Simulation summary

Compound; Symmetry; Functional; Result
AuAg3In; R3m; PET-OMAD-S (machine-learned potential); "cell volume (hexagonal axes) 267.5 Å³; number of formula units Z 3"
half-Heusler TaPtGa; -; vdW-DF3-opt1; unit cell volume (Z = 4) 216.9 Å³
Cr6B; P4/mmm; r2SCAN meta-GGA; "unit-cell volume (Z = 1) 85.54 Å³; volume per atom 12.22 Å³"
Al4AsP3; P63mc; r2SCAN+rVV10; "unit-cell volume 336.0 Å³; number of formula units Z 2"